tetragonal Ag<sub>2</sub>GaBO<sub>4</sub> (I-4), absolute temperature 300 K by r²SCAN → lattice thermal conductivity κ<sub>L</sub> in the a direction 1.6 W/mK, lattice thermal conductivity along [010] 1.6 W/mK, κ<sub>lat</sub> (c axis) 1.2 W/mK
orthorhombic CdMg<sub>2</sub>OTe<sub>2</sub> (C222) by r²SCAN → average DOS within approximately ±0.2 eV of the Fermi level 0.032 states/eV per atom